Q: What does r2SCAN+rVV10 give for Fm-3m Ag(100) on Fm-3m LaSe(100)?
A: The work of separation is 1.29 J/m², the shortest distance across is 2.79 Å and the contact potential is 1.98 eV.

Q: What does r2SCAN+rVV10 give for P6/mmm LaZn5(10-10) on P-3m1 Er2O2Se(0001) (remark: this method failed a lab check: work of separation)?
A: The work of separation is 0.95 J/m².

Task: estimate the r2SCAN+rVV10 result for a cubic NdZn(110)/TiO₂(101) [I4₁/amd] junction (remark: this method failed a lab check: work of separation).
Answer: work of separation 2.06 J/m²

Task: estimate the r2SCAN+rVV10 result for a tetragonal ZrO₂(001)/tetragonal HfGeO₄(001) junction.
Answer: work of separation 2.92 J/m², shortest distance across 2.14 Å and interface dipole 0.329 eV

Q: What does r2SCAN+rVV10 give for a NiAl(110) coating on diamond-type C(001) (remark: this method failed its lab check)?
A: The work of separation is 3.04 J/m², the work of adhesion (at most twice the metal's surface energy) is 3.04 J/m² and the contact angle is 59 degrees.

Q: What does r2SCAN+rVV10 give for a cubic BaNbO₃(100)/cubic Fe(100) junction?
A: The work of separation is 3.43 J/m², the shortest distance across is 1.96 Å and the contact potential is -1.36 eV.

Q: What does r2SCAN+rVV10 give for a cubic ScSb(100)/hexagonal ThIr₅(101̄0) junction?
A: The work of separation is 2.34 J/m², the shortest distance across is 2.45 Å and the contact potential is -1.40 eV.

Q: What does r2SCAN+rVV10 give for a cubic BaTe(100)/orthorhombic Ta₃N₅(001) junction?
A: The work of separation is 1.30 J/m², the shortest distance across is 2.59 Å and the interface dipole is 0.0339 eV.

Task: estimate the r2SCAN+rVV10 result for a tetragonal SrMoO₄(112)/cubic SnTe(111) junction.
Answer: work of separation 0.33 J/m², shortest distance across 2.35 Å and interface dipole -0.22 eV

Q: What does r2SCAN+rVV10 give for a Ce(111) coating on WB(110)?
A: The work of separation is 3.53 J/m², the work of adhesion (at most twice the metal's surface energy) is 2.87 J/m², the contact angle is 0 degrees and the spacing is 2.13 Å.

Q: What does r2SCAN+rVV10 give for an orthorhombic Ga(001)/tetragonal CuAl₂(101) junction, coincidence cell 4?
A: The work of separation is 1.70 J/m², the shortest distance across is 2.47 Å and the contact potential is -0.477 eV.

Q: What does r2SCAN+rVV10 give for a cubic HfN(100)/cubic TiIr₃(110) junction?
A: The work of separation is 3.72 J/m², the shortest distance across is 2.29 Å and the contact potential is -2.56 eV.

Task: estimate the r2SCAN+rVV10 result for Fm-3m Pd(111) on C2/c Y2SiO5(11-1) (remark: this method failed a lab check: work of separation).
Answer: work of separation 1.20 J/m²

Task: estimate the r2SCAN+rVV10 result for bilayer Na₂Pt(OH)₆.
Answer: work of separation 0.560 J/m², shear stiffness 163 GPa/nm and gap between the layers' outermost nuclei 0.874 Å

Q: What does r2SCAN+rVV10 give for a SiC(110) [F4̄3m]/cubic BN(110) junction?
A: The work of separation is 1.83 J/m², the shortest distance across is 1.62 Å and the interface dipole is -0.0892 eV.

Q: What does r2SCAN+rVV10 give for a tetragonal RuO₂(101)/hexagonal PdTe(101̄0) junction?
A: The work of separation is 0.648 J/m², the shortest distance across is 2.06 Å and the contact potential is 0.416 eV.